Q: What does PET-OMat-S (machine-learned potential) give for tetragonal WRu2Co (P4/mmm, tetragonal)?
A: The unit cell volume is 53.93 Å³ and the number of atoms in the cell is 4.

Q: What does r²SCAN give for monoclinic Mg2Ge2O4(O2) (C2, monoclinic)?
A: The unit cell volume is 262.2 Å³ and the number of atoms in the cell is 20.

Task: estimate the WC result for fcc calcium (Fm-3m, cubic).
Answer: unit cell volume 158.2 Å³, number of atoms in the cell 4 and volume per atom 39.54 Å³

Task: estimate the PET-MAD-S 1.6 (machine-learned potential) result for orthorhombic Au8CuIn2 (Immm, orthorhombic).
Answer: unit cell volume (22 atoms) 409.4 Å³

Q: What does GGA-PBEsol give for hexagonal CuPd (P-6m2, hexagonal)?
A: The unit cell volume is 26.30 Å³, the number of atoms in the cell is 2 and the volume per atom is 13.15 Å³.

Task: estimate the PET-MAD-S 1.6 (machine-learned potential) result for hexagonal pentaniobium trisilicide (Nb5Si3) (P63/mcm, hexagonal).
Answer: unit cell volume (Z = 2) 259.0 Å³ and volume per atom 16.19 Å³

Q: What does vdW-DF2 give for tetragonal BaCuP (I41md, tetragonal)?
A: The unit cell volume is 308.1 Å³ and the number of formula units Z is 4.

Q: What does GGA-PBEsol give for trigonal Na2PtC6N6 (P-31m, trigonal)?
A: The unit cell volume is 256.3 Å³ and the number of atoms in the cell is 15.

Q: What does revPBE+D3(BJ) give for tetragonal lithium tetrachloroaluminate (LiAlCl4) (P-4m2, tetragonal)?
A: The unit cell volume (Z = 1) is 116.7 Å³ and the volume per atom is 19.45 Å³.

Q: What does r²SCAN+D3(BJ) give for rhombohedral Hf2PSe2 (R-3m, rhombohedral)?
A: The unit cell volume (hexagonal axes) is 327.0 Å³, the number of formula units Z is 3 and the volume per atom is 21.80 Å³.

Q: What does r²SCAN+rVV10 give for monoclinic AgMgGaSe3 (Cm, monoclinic)?
A: The unit cell volume is 300.8 Å³ and the number of atoms in the cell is 12.

Q: What does LDA give for hexagonal In2NP (P-6m2, hexagonal)?
A: The unit cell volume is 91.61 Å³, the number of formula units Z is 1 and the volume per atom is 22.90 Å³.

Task: estimate the GGA-PBEsol result for hexagonal MgScAu2 (P63/mmc, hexagonal).
Answer: unit cell volume 151.2 Å³, number of atoms in the cell 8 and volume per atom 18.90 Å³

Q: What does GGA-PBEsol give for hexagonal AuZn5 (P-62m, hexagonal)?
A: The unit cell volume (Z = 1) is 85.78 Å³ and the volume per atom is 14.30 Å³.

Task: estimate the SCAN+rVV10 result for trigonal BaSrNiF6 (P3m1, trigonal).
Answer: unit cell volume (Z = 1) 119.1 Å³

Task: estimate the GGA-PBEsol result for BeZnCd4Te6 (Cm).
Answer: unit cell volume (24 atoms) 731.1 Å³ and volume per atom 30.46 Å³

Task: estimate the rVV10 result for trigonal Pt3TeS3Se2 (P3m1, trigonal).
Answer: unit cell volume 188.3 Å³, number of formula units Z 1 and volume per atom 20.92 Å³

Task: estimate the WC result for NaAg3ZrSe4 (P-43m).
Answer: unit cell volume (Z = 1) 248.2 Å³

Task: estimate the PET-OMat-S (machine-learned potential) result for monoclinic Pd5In (C2/m, monoclinic).
Answer: unit cell volume (Z = 2) 192.5 Å³ and volume per atom 16.04 Å³

Task: estimate the r²SCAN+rVV10 result for Mg17Cd5Be2Te23 (Amm2).
Answer: unit cell volume (Z = 2) 3100 Å³

Q: What does r²SCAN give for Ca2ScC3 (Immm)?
A: The unit cell volume is 201.8 Å³ and the number of formula units Z is 2.

Task: estimate the MACE-MPA-0 (machine-learned potential) result for monoclinic Fe6Ni2AsP3 (Pm, monoclinic).
Answer: unit cell volume 135.2 Å³, number of formula units Z 1 and volume per atom 11.26 Å³

Q: What does MS0 give for Ba2CoZnN (P4/mmm)?
A: The unit cell volume is 117.7 Å³, the number of atoms in the cell is 5 and the volume per atom is 23.55 Å³.

Task: estimate the PET-OMat-S (machine-learned potential) result for YNiCuZn (R3m).
Answer: unit cell volume (hexagonal axes, 12 atoms) 205.0 Å³ and volume per atom 17.08 Å³

Task: estimate the PET-MAD-S 1.6 (machine-learned potential) result for cubic TiPdAgGa (F-43m, cubic).
Answer: unit cell volume 249.3 Å³, number of atoms in the cell 16 and volume per atom 15.58 Å³

Q: What does MACE-MPA-0+D3(BJ) (machine-learned potential) give for rhombohedral Li2TaNbO6 (R3, rhombohedral)?
A: The unit cell volume (hexagonal axes) is 319.6 Å³ and the number of atoms in the cell is 30.

Task: estimate the GGA-PBEsol result for rhombohedral RbTlTe (R3m, rhombohedral).
Answer: unit cell volume (hexagonal axes) 374.4 Å³, number of atoms in the cell 9 and volume per atom 41.60 Å³

Q: What does r²SCAN give for Cu2CdMnS4 (I-42m)?
A: The unit cell volume is 316.0 Å³, the number of formula units Z is 2 and the volume per atom is 19.75 Å³.

Q: What does GGA-PBEsol give for tetragonal SrAg2Te2 (I4/mmm, tetragonal)?
A: The unit cell volume (10 atoms) is 264.5 Å³.

Task: estimate the GGA-PBEsol result for hexagonal TaCu5 (P-62m, hexagonal).
Answer: unit cell volume (Z = 1) 74.88 Å³

Task: estimate the MACE-MPA-0 (machine-learned potential) result for monoclinic InGaO2 (C2/c, monoclinic).
Answer: unit cell volume 294.0 Å³ and number of formula units Z 4

Q: What does PBE+D3(BJ) give for ScB7N8 (Cmm2)?
A: The unit cell volume (Z = 2) is 288.0 Å³.